When Ca2Sr2Ba (No. 127) is calculated with r2SCAN, the average Bader volume per Ba atom is 50.0 Å3, the average Bader volume per Sr atom is 41.8 Å3 and the average Bader volume per Ca atom is 69.3 Å3.
We ran r2SCAN on Ga8RhLa2 (No. 123) and found that its average Bader volume per La atom is 21.3 Å3, its average Bader volume per Rh atom is 20.2 Å3 and its average Bader volume per Ga atom is 20.2 Å3.
When ScHf2AuN (P4/mmm) is calculated with r2SCAN, the average Bader volume per Sc atom is 10.5 Å3, the average Bader volume per Hf atom is 14.6 Å3, the average Bader volume per Au atom is 32.0 Å3 and the average Bader volume per N atom is 12.1 Å3.
When PrMn4Al8 (I4/mmm) is calculated with r2SCAN, the average Bader volume per Pr atom is 20.0 Å3, the average Bader volume per Mn atom is 17.8 Å3 and the average Bader volume per Al atom is 14.6 Å3.